Computed values

SrIr4Al2Si2 (strontium iridium aluminum silicide) [P4/mmm, No. 123] by GGA-PBEsol → shear modulus 114 GPa, Young's modulus 280 GPa
intermetallic LaRuIn [C2/m, No. 12] by r²SCAN → plasma frequency 2.88 eV, rms Fermi velocity 3.79 ×10⁵ m/s, resistivity times mean free path 23.7 ×10⁻¹⁶ Ω m², lowest plasma frequency 2.63 eV, highest plasma frequency 3.16 eV, resistivity times mean free path along best axis 19.5 ×10⁻¹⁶ Ω m²
interface of Si0.90625Ge0.0625Sn0.03125 with Ge grown on Ge(001) by HSE06 with spin–orbit coupling → electron barrier from the first layer into the second 0.642 eV, hole barrier from the first layer into the second -0.449 eV, theoretical first layer's gap 0.522 eV, theoretical second layer's gap 0.716 eV
NaCl-type thulium mononitride by HSE → highest vibration at Γ, without the longitudinal shift, in HSE06 202 cm⁻¹, strength of the strongest infrared line in HSE06 3875 km/mol per formula unit, strength per volume of all the infrared lines in HSE06 141.77 km/mol per Å³, share of the strongest infrared line in the strength of all, in HSE06 100 %, frequency of the strongest infrared line in HSE06 202 cm⁻¹
Cu2PbSeS2 [Cc, No. 9] by DFT-LDA → formation energy -0.23 eV per atom
Ba2ScHfSe6 (barium scandium hafnium selenide) [Fm-3m, No. 225] by r2SCAN+rVV10 (remark: metallic, and in good metals electrons carry most of the heat) → bulk over shear modulus 2.07, longitudinal sound speed 4.22 km/s, transverse sound speed 2.29 km/s, mean sound speed 2.55 km/s, Debye temperature 250 K, minimum lattice thermal conductivity 0.53 W/(m K)
intermetallic Pd2Ni(010) [Immm, No. 71], 9.2 Å film by GGA-PBEsol → density of states within about 0.2 eV of the Fermi level 1.667 states/eV per atom, spin polarisation near the Fermi level -65.49 %, largest spin moment on one atom 0.929 μB
NaPbB5O9 [P21/c], Bi on Pb's site, in the growth that favours it most by r2SCAN with HSE06 band edges (remark: further charges may be stable) → formation energy with Fermi level in mid gap 0.52 eV
silicon(IV) oxide (SiO2) [Ibam, No. 72] by r²SCAN → electron mass (along b) 0.50 m_e, electron mass (along c) 0.52 m_e, electron mass (along a) 0.52 m_e [lab value: SiO2 (amorphous): electron mass 0.5 m_e (film, tunnelling effective mass, thermally grown thin oxide, Fowler-Nordheim tunnelling)]
C12H14Cl2 [P21/c] by r2SCAN+rVV10 → bulk modulus 13 GPa
ScIrSn [P63/mmc] by r²SCAN → plasma frequency 5.30 eV, rms Fermi velocity 7.26 ×10⁵ m/s, resistivity times mean free path 13.1 ×10⁻¹⁶ Ω m², lowest plasma frequency 4.73 eV, highest plasma frequency 6.27 eV, resistivity times mean free path along best axis 8.84 ×10⁻¹⁶ Ω m²
TeSe2 [R-3m, No. 166], p-type carriers by HSE06 with spin–orbit coupling → Seebeck coefficient at 300 K (doping 1e+18 per cm³) 575 μV/K, Seebeck coefficient at 300 K (doping 1e+19 per cm³) 380 μV/K, Seebeck coefficient at 300 K (doping 1e+20 per cm³) 185 μV/K, Seebeck coefficient at 300 K (doping 1e+21 per cm³) 40 μV/K
Rb3NaIrO4 (rubidium sodium iridium oxide) [C2/c, No. 15] by r²SCAN → sizes of spin moments (with spin-orbit coupling, Ir) 1.12 μB, sizes of spin moments (with spin-orbit coupling, O) 0.27 μB
Na2Si2S5 [Cmcm, No. 63] by r2SCAN with spin–orbit coupling → valence spin splitting 0.00 meV, valence spin splitting coefficient α 0.00 eV Å, conduction spin splitting 0.00 meV, conduction spin splitting coefficient α 0.00 eV Å
titanium(II) selenide (TiSe) [P-6m2, No. 187] by r²SCAN → mean Bader basin volume (Ti) 11.7 Å³, mean Bader basin volume (Se) 22.5 Å³
CsOsF6 [R-3] by r2SCANh → largest spin moment on one atom 1.709 μB